crystal & method & remark & shift in threshold voltage [V] & Δt (thickness added to the stack) [angstrom] & E$_{form}$ per cation w.r.t. crystalline oxide [eV] \\
\hline
amorphous SiO$_{2}$–HfO$_{2}$ dielectric stack incorporating a layer of Be–Nb–O with cation fractions of 75% Be and 25% Nb & DFT (r2SCAN) & a learned potential made the glass & -0.063 & 1.67 & 0.396 \\
amorphous SiO$_{2}$–HfO$_{2}$ dielectric stack incorporating a layer of Ge–Dy–O with cation fractions of 75% Ge and 25% Dy & DFT (r2SCAN) & a learned potential made the glass & -0.140 & 2.67 & 0.206 \\
amorphous SiO2/HfO2 with an oxide layer of 75% V and 25% Ag & DFT (r2SCAN) & a learned potential made the glass & -0.416 & 3.19 & -0.321 \\
amorphous SiO$_{2}$–HfO$_{2}$ dielectric stack incorporating a layer of Sm–Bi–O with cation fractions of 75% Sm and 25% Bi & DFT (r2SCAN) & a learned potential made the glass & -0.619 & 2.89 & -0.299 \\